With r²SCAN, we obtain for ScTi4N5 [C2/m] a net magnetic moment of 0.00 μB per formula unit.
Calculations on MnPtSe4 [P-1] with HSE06 yield a total spin moment of 0.05 μB per formula unit.
With r²SCAN, we obtain for Ba2CuAsS [P6_3/mmc] a net moment per formula unit of 0.00 μB.
With HSE06, we obtain for TaSb3O7 [C2221] a total spin moment of 0.00 μB/formula unit.
With LDA, we obtain for Ti2CoMg [F-43m] a total spin moment of 0.00 μB per formula unit.
Calculations on La3RhIn [C2/m] with r²SCAN yield a magnetic moment per formula unit of 0.00 μB.
With r2SCAN+rVV10, we obtain for GeMoSe5 [Immm] a net moment of 0.00 μB/formula unit.
With SCAN, we obtain for CuCr2S4 [C2/m] (remark: not the ground state) a magnetic moment of 2.65 μB per formula unit.
With PBEsol, we obtain for Co2RuPd [P2_1/m] (remark: another spin order may be lower) a total spin moment of 3.34 μB per formula unit.
Calculations on TiNb3Te6 [P6_322] with r²SCAN yield a net moment of 1.16 μB/formula unit.
With PBEsol, we obtain for Y2MnNi4Sb3 [P-4m2] (remark: another spin order may be lower) a magnetic moment per formula unit of 3.70 μB.
With r²SCAN, we obtain for Mn3Fe3Ga2 [P-4m2] a total magnetic moment per formula unit of 7.35 μB.
Calculations on Sn(NO3)4 [P2_1/c] with r2SCAN+rVV10 yield a total magnetic moment of 0.00 μB/formula unit.
With r²SCAN, we obtain for VSnSe4 [P-3m1] (remark: another spin order may be lower) a total spin moment per formula unit of 1.15 μB.
Calculations on MnIr3Si4 [R3] with PBEsol (remark: another spin order may be lower) yield a magnetic moment of 1.92 μB per formula unit.
Calculations on C14 SrMg2 [P6_3/mmc] with PBEsol yield a magnetic moment of 0.00 μB/formula unit.
Calculations on Co8Si [I4/mmm] with PBEsol yield a magnetic moment of 10.91 μB per formula unit.
With r²SCAN, we obtain for Li8Mg4Hg3ZnP8 [P-4m2] a magnetic moment of 0.00 μB/formula unit.
With r²SCAN, we obtain for Mn7Fe [Im-3m] a total spin moment of 4.90 μB/formula unit.
With r2SCAN+rVV10, we obtain for Cs3KBeSe3 [P31c] a magnetic moment of 0.00 μB per formula unit.
With r²SCAN, we obtain for Ca3Au4Ga4 [Immm] a total spin moment of 0.00 μB per formula unit.
Calculations on K4La7Cl25 [Pm] with HSEsol yield a net moment per formula unit of 0.00 μB.
Calculations on MoRh2Co [Cmcm] with MN15-L (remark: doubtful; other calculations of this phase find no net moment) yield a net magnetic moment of 1.34 μB/formula unit.
With r2SCAN+rVV10, we obtain for Cs2Au3 [Immm] a magnetic moment per formula unit of 0.00 μB.